Computed values

* CaSnSe2 [R-3m, rhombohedral]: DFT-LDA lowest optical-branch frequency at the BZ center (negative for an imaginary mode) 69.26 cm-1, mean coefficient of linear thermal expansion at T = 300 K 15.77 10⁻⁶/K, CTE perpendicular to c at 300 K 18.58 10⁻⁶/K, α_c at 300 K 10.15 10⁻⁶/K, average Grüneisen parameter at 300 K 1.733, C_P(T = 300 K) 98.92 J/(mol K)